DFT (r2SCAN) gives A15 Cr$_3$Si a shear modulus of elasticity of 160 GPa, a Young modulus of 352 GPa, a ν of 0.10, a mass per unit volume of 6.67 g/cm³, a bulk modulus (K) of 147 GPa and a universal anisotropic index of 0.04. Experimentally, it has a shear modulus of 137 GPa, a Young's modulus of 350 GPa, a Poisson's ratio of 0.286 and a density of 6.54 g/cm³.

r2SCAN+rVV10 gives WOI2Br2 (C2/m) a shear modulus of elasticity of 18.4 GPa, a Young modulus of 45.8 GPa, a ν of 0.24, a mass per unit volume of 6.00 g/cm³, a bulk modulus (K) of 19.1 GPa and a universal anisotropic index of 7.6.

r2SCAN+rVV10 gives Ba$_2$H$_4$Pd (Pnma) a shear modulus of elasticity of 16 GPa and a Young modulus of 41 GPa.

DFT (r2SCAN) predicts that LiB6C (Amm2) has a shear modulus of elasticity of 194 GPa and a Young modulus of 441 GPa.

DFT (r2SCAN) gives BaAgRhF6 (P312) a shear modulus of elasticity of 11.5 GPa, a Young modulus of 32.3 GPa, a ν of 0.40, a mass per unit volume of 4.87 g/cm³, a bulk modulus (K) of 49.9 GPa and a universal anisotropic index of 3.0.

DFT (r2SCAN) gives Au4Cd9 (I4/mmm) a shear modulus of elasticity of 16 GPa and a Young modulus of 44 GPa.

DFT (r2SCAN) gives Ba$_8$Pd$_3$Pt$_2$ (C2/m) a shear modulus of elasticity of 8.8 GPa, a Young modulus of 22.8 GPa, a ν of 0.30, a mass per unit volume of 5.51 g/cm³, a bulk modulus (K) of 18.8 GPa and a universal anisotropic index of 0.25.

DFT (r2SCAN) predicts that GeMnRuTa (F$\bar{4}$3m) has a shear modulus of elasticity of 121 GPa, a Young modulus of 313 GPa, a ν of 0.30, a mass per unit volume of 12.4 g/cm³, a bulk modulus (K) of 258 GPa and a universal anisotropic index of 0.01.

DFT (r2SCAN) gives HfPd (Cmcm) a shear modulus of elasticity of 34.2 GPa, a Young modulus of 95.9 GPa, a ν of 0.40, a mass per unit volume of 12.8 g/cm³, a bulk modulus (K) of 157 GPa and a universal anisotropic index of 9.7.

DFT (r2SCAN) predicts that elpasolite-type F$_6$H$_8$InN$_2$Na has a shear modulus of elasticity of 23.9 GPa, a Young modulus of 61.9 GPa, a ν of 0.30, a mass per unit volume of 3.04 g/cm³, a bulk modulus (K) of 50.7 GPa and a universal anisotropic index of 1.1.

r2SCAN+rVV10 gives Sc$_3$Te$_4$ (R3m) a shear modulus of elasticity of 18.0 GPa, a Young modulus of 45.9 GPa, a ν of 0.28, a mass per unit volume of 5.33 g/cm³, a bulk modulus (K) of 33.2 GPa and a universal anisotropic index of 1.4.

DFT (r2SCAN) predicts that Sr2MnN3 (P-1) has a shear modulus of elasticity of 49.7 GPa, a Young modulus of 127 GPa, a ν of 0.28, a mass per unit volume of 4.88 g/cm³, a bulk modulus (K) of 92.5 GPa and a universal anisotropic index of 0.60.

DFT (r2SCAN) gives Mg$_4$N$_6$Sr$_3$Zn$_2$ (C2/m) a shear modulus of elasticity of 77 GPa and a Young modulus of 187 GPa.

DFT (r2SCAN) gives Co$_6$GeMn$_2$Sb$_4$Zr$_3$ (R3m) a shear modulus of elasticity of 78 GPa and a Young modulus of 197 GPa.

r2SCAN+rVV10 predicts that Sr3PbSeS3 (P4/mmm) has a shear modulus of elasticity of 32 GPa and a Young modulus of 81 GPa.

DFT (r2SCAN) gives Ca$_3$MgSnTe$_5$ (R3m) a shear modulus of elasticity of 26 GPa and a Young modulus of 64 GPa.